Computed values

## Zn3In2O6 [R3m]
r²SCAN shifted to the HSE06 gap results
calculated onset above band gap: 0.05 eV
onset of direct absorption at 10 per μm: 3.32 eV
direct absorption at 589 nm: 0.00 per μm
efficiency of an ideal solar cell 0.5 μm thick by direct absorption: 15.8 %

## Ce6PuCoSn2 [Fm-3m]
DFT (r2SCAN) results
states at the Fermi level per eV per atom of its element (Ce 5d): 0.24
states at the Fermi level per eV per atom of its element (Ce 4f): 0.51
states at the Fermi level per eV per atom of its element (Pu 6d): 0.11
states at the Fermi level per eV per atom of its element (Pu 5f): 0.40
states at the Fermi level per eV per atom of its element (Co 3d): 0.029
states at the Fermi level per eV per atom of its element (Sn 5s): 0.009

## Rb3K2IrO6 [#12]
DFT (r2SCAN) results
cohesive energy with spin-orbit coupling: 3.60 eV/atom

## Hg2GeO4 [#70], La on the Hg site (La_Hg)
r²SCAN+rVV10 with HSE06 band edges results
remark: further charges may be stable
transition level below conduction band (+1/0): 0.04 eV

## Hf2Si in contact with O-terminated diamond(001)
r²SCAN with HSE06 band edges results
remark: this method failed its lab check
electron barrier: 2.98 eV
hole barrier: 2.32 eV

## Z phase (TaCrN), -0.5% (100) biaxial strain
HISS results
lowest optical phonon at the zone centre (negative if imaginary): 119.1 cm⁻¹

## Fe2AlN3 [#156]
r²SCAN+rVV10 results
net moment: 0.00 μB per atom

## LaAuO2 [R-3m]
r²SCANh results
electronic permittivity: 4.51
lowest optical vibration at Γ: 84 cm⁻¹
highest vibration at Γ, with the longitudinal shift: 656 cm⁻¹

## TiIrO4 [#109]
BEEF-vdW results
calculated band gap: 0.00 eV

## AgTe [#12]
r²SCAN+rVV10 results
plasma frequency: 3.95 eV
rms Fermi velocity: 6.96 ×10⁵ m/s
resistivity times mean free path: 23.2 ×10⁻¹⁶ Ω m²
lowest plasma frequency: 3.29 eV
highest plasma frequency: 4.61 eV
resistivity times mean free path along best axis: 19.6 ×10⁻¹⁶ Ω m²

## GaSiSb [I41md]
r²SCAN+rVV10 results
energy of formation: 0.00 eV per atom

## Ti2FePdSb2 [#122], under 2.5 GPa
hybrid DFT (HSE06) results
change in volume: -1.563 %

## Eu2RhIrSn4 [#38]
DFT (r2SCAN) results
calculated band gap: 0.00 eV

## Cs2K2Cd4AsP3 [#8], under 2 GPa
TASK results
calculated smallest direct gap: 1.421 eV

## Mn3FeAl11 [#1], spin polarisation off
DFT (r2SCAN) results
volume: 13.6 Å³ per atom

## CoRh2PtAl4 [R-3m]
DFT (r2SCAN) results
elastic constant (C11): 342 GPa
elastic constant (C12): 132 GPa
elastic constant (C13): 117 GPa
elastic constant (C33): 356 GPa
elastic constant (C44): 86.9 GPa
elastic constant (C14): -22.3 GPa

## Dy5Au2Bi [#140]
DFT (r2SCAN) results
resistivity times mean free path along worst axis: 29.3 ×10⁻¹⁶ Ω m²

## SrSn5Te6 [C2/m]
r²SCAN+rVV10 results
electron mass (at 8° from [10−1]): 0.12 m_e
electron mass (across that direction): 0.25 m_e

## WMo2N6 [R32]
AFQMC on the volume (with the RPA's size correction) results
volume by AFQMC: 9.38 Å³ per atom
correction by AFQMC to the volume: -1.0 %
bulk modulus by AFQMC: 351 GPa

## Hf2PtS5Se [#156], ε = +2% along [1-100], all other strain components zero
PET-MAD-S 1.6+D3(BJ) (machine-learned potential) results
lowest optical phonon at the zone centre (negative if imaginary): 20.01 cm⁻¹

## AgCu7 [Fm-3m]
optB86b-vdW results
density of states within about 0.2 eV of the Fermi level: 0.317 states/eV per atom

## AcMo(BO3)2 [#148]
r²SCAN+U results
other spins edge below the valence band top: 1.59 eV
other spins edge above the conduction band bottom: 0.17 eV

## BaTiO3(11-20) (R3m) on a SiO2(100) (P41212) substrate
r²SCAN+rVV10 results
shortest distance across: 1.61 Å

## ilmenite-type CuVO3 [#148], temperature: 900, bands: hse06, carriers: holes, doping: 19
phonons at Γ and the response to a field (r²SCAN+U) results
static permittivity, as AMSET was given it: 30.0
polar phonon's effective energy: 53 meV

## AlW2MoO8 [#13]
r²SCAN+U results
bulk modulus: 217 GPa

## amorphous Se0.441Ge0.37Te0.189
r²SCAN+D3 results
remark: a learned potential made the glass
formation energy: -0.112 eV/atom

## Ta3AlC [#63], (010) face
DFT (r2SCAN) results
work function: 4.32 eV

## Rb3LaU2Te6 [#12]
r²SCAN+rVV10 shifted to the HSE06 gap results
calculated onset above band gap: 0.01 eV
onset of direct absorption at 10 per μm: 1.66 eV
direct absorption at 589 nm: 11 per μm
efficiency of an ideal solar cell 0.5 μm thick by direct absorption: 31.9 %

## Cd2HgS3 [#186]
DFT (r2SCAN) results
lowest optical phonon at the zone centre (negative if imaginary): 18.99 cm⁻¹
mean lattice thermal conductivity at 300 K: 2.342 W/(m K)
lattice thermal conductivity across the c axis at 300 K: 2.768 W/(m K)
lattice thermal conductivity along the c axis at 300 K: 1.488 W/(m K)
mean lattice thermal conductivity at 300 K with a single isotope of each element: 2.388 W/(m K)

## C20H17N3 [P21]
r²SCAN+rVV10 results
nearest neighbours (C–H): 1.08 Å
nearest neighbours (C–N): 1.16 Å
nearest neighbours (C–C): 1.37 Å

## Y2Ni2Ir5 [#166]
DFT (r2SCAN) results
colour CIELAB (L*): 84
colour CIELAB (a*): 1
colour CIELAB (b*): 1
colour CIELAB (C*): 2

## Tl3BSe2S [#11]
r²SCAN+rVV10 results
energy above hull: 20 meV/atom
cohesive energy: 3.54 eV/atom
density: 7.30 g/cm³
formation energy with spin-orbit coupling: -0.361 eV/atom